crystal, space group, theory, result
Ca₄Bi₆O₁₃, Amm2, r2SCAN, NN Bi–O separation 2.05 angstrom; NN Ca–O separation 2.37 angstrom
TaI2Cl3, P-1, r2SCAN+rVV10, NN Ta–Cl separation 2.28 angstrom; NN Ta–I separation 2.64 angstrom
Sr₂Mg₃, Fdd2, r2SCAN, Mg–Mg nearest-neighbor distance 3.05 angstrom; NN Sr–Mg separation 3.58 angstrom
Rb₂AlNp₃O₁₂, C2/m, r2SCAN+U, NN Al–O separation 1.89 angstrom; NN Np–O separation 1.91 angstrom; NN Rb–O separation 3.14 angstrom
LiMgGe, Pmmn, r2SCAN, NN Li–Ge separation 2.67 angstrom; NN Mg–Ge separation 2.77 angstrom
Ca₄BiSbO, I4mm, r2SCAN+rVV10, NN Ca–O separation 2.35 angstrom; NN Ca–Sb separation 3.14 angstrom; NN Ca–Bi separation 3.25 angstrom
Y₃MgAgAu₂Al₂, Amm2, r2SCAN, NN Ag–Al separation 2.69 angstrom; NN Mg–Ag separation 2.78 angstrom; NN Au–Al separation 2.83 angstrom; NN Y–Au separation 2.98 angstrom
Y₁₁Pt₄Ga₉, Cmmm, r2SCAN, NN Y–Pt separation 2.77 angstrom; Ga–Ga nearest-neighbor distance 2.84 angstrom; NN Pt–Ga separation 2.87 angstrom; NN Y–Ga separation 3.08 angstrom
SrZn₂Al₂, I4/mmm, r2SCAN, NN Zn–Al separation 2.60 angstrom; NN Sr–Al separation 3.39 angstrom
ordered BaSe₀.₇₅S₀.₂₅, Pmmm, r2SCAN+rVV10, NN Ba–S separation 3.23 angstrom; NN Ba–Se separation 3.27 angstrom
TiNb₈, I4/mmm, r2SCAN, Nb–Nb nearest-neighbor distance 2.84 angstrom; NN Ti–Nb separation 2.86 angstrom
Ti₂NiP, P2₁/m, r2SCAN, NN Ni–P separation 2.24 angstrom; NN Ti–Ni separation 2.50 angstrom; NN Ti–P separation 2.53 angstrom